When Ba3SiO (space group Pnma) is calculated with r2SCAN+rVV10, the G-modulus is 23.1 GPa, the elastic modulus (E) is 58.8 GPa, the Poisson coefficient is 0.27, the crystal density is 4.99 g/cc, the B is 42.6 GPa and the universal anisotropy index (5G_V/GR + KV/KR − 6) is 0.05.
We ran r2SCAN on BaCa(HPO4)2 (space group P21/c, monoclinic) and found that its G-modulus is 32.0 GPa, its elastic modulus (E) is 82.3 GPa, its Poisson coefficient is 0.29, its crystal density is 3.65 g/cc, its B is 62.6 GPa and its universal anisotropy index (5G_V/GR + KV/KR − 6) is 0.33.
When Ca2PdGe3 (space group P6/mmm, hexagonal) is calculated with r2SCAN, the G-modulus is 42 GPa and the elastic modulus (E) is 105 GPa.
We ran r2SCAN+rVV10 on C5H7BrO2Pd (space group P-1, triclinic) and found that its G-modulus is 7.0 GPa, its elastic modulus (E) is 17.8 GPa, its Poisson coefficient is 0.27, its crystal density is 2.72 g/cc, its B is 12.4 GPa and its universal anisotropy index (5G_V/GR + KV/KR − 6) is 1.5.